Within r2SCAN, BaCu2Si2 [P4/nmm] is found to have a net magnetic moment of 0.00 μB per formula unit.
Within PBEsol, Ni6FeMn [P4/mmm] is found to have a net magnetic moment of 9.84 μB per formula unit.
AuSc4N3 [P63/mmc] was studied in r2SCAN, where its net magnetic moment equals 0.76 μB per formula unit.
Sn13O10F6 [C2/c] was studied in r2SCAN, where its net magnetic moment equals 0.00 μB per formula unit.
NiCo3Fe12 [Pm-3m] was studied in LDA (remark: another spin order may be lower), where its net magnetic moment equals 36.09 μB per formula unit.
Cu2InBS4 [I-4] was studied in r²SCANh, where its net magnetic moment equals 0.00 μB per formula unit.
Within r2SCAN, TiIr2 [Cmmm] is found to have a net magnetic moment of 0.00 μB per formula unit.
V2TcO5 [C2/c] was studied in r²SCAN+U (remark: the magnetic order is undecided), where its net magnetic moment equals 0.00 μB per formula unit.